Calculated properties

| compound | symmetry | functional | mean onsite force constant of the silver atoms [N/m] | mean onsite force constant of the indium atoms [N/m] | mean onsite force constant of the selenium atoms [N/m] | mean onsite force constant of the sulfur atoms [N/m] |
|---|---|---|---|---|---|---|
| Ag2In2SeS3 | C2, no. 5 | r²SCAN+rVV10 | 48 | 154 | 124 | 131 |